Computed values

formula, symmetry, functional, result
Y8CS3, R-3m, r2SCAN+rVV10, shear modulus G 31.9 GPa; modulus of elasticity 81.9 GPa; ν 0.28; density 4.50 g/cm3; K 63.3 GPa; universal anisotropy factor A_U 1.1
Co3 Mg1 O24 P8, C2, r2SCAN+U, shear modulus G 42.0 GPa; modulus of elasticity 105 GPa; ν 0.25; density 3.23 g/cm3; K 67.9 GPa; universal anisotropy factor A_U 0.56
YZrBi, I4/mmm, r2SCAN+rVV10, shear modulus G 43 GPa; modulus of elasticity 109 GPa
Ir3 Ru3 V2, Pm, r²SCAN, shear modulus G 175 GPa; modulus of elasticity 444 GPa; ν 0.27; density 15 g/cm3; K 321 GPa; universal anisotropy factor A_U 0.07
Ag1 Al5 Se8, P-42m, r2SCAN+rVV10, shear modulus G 19.4 GPa; modulus of elasticity 50.3 GPa; ν 0.30; density 4.24 g/cm3; K 40.2 GPa; universal anisotropy factor A_U 1.1
Al2 Fe9 Si1 Zr6, P63/mcm, r²SCAN, shear modulus G 84 GPa; modulus of elasticity 209 GPa
Ga4 La1 Pd6, P-6m2, r²SCAN, shear modulus G 42.1 GPa; modulus of elasticity 115 GPa; ν 0.36; density 9.56 g/cm3; K 139 GPa; universal anisotropy factor A_U 0.11
Co1 N1 Ta3, P-1, r²SCAN, shear modulus G 111 GPa; modulus of elasticity 291 GPa; ν 0.31; density 15 g/cm3; K 256 GPa; universal anisotropy factor A_U 0.35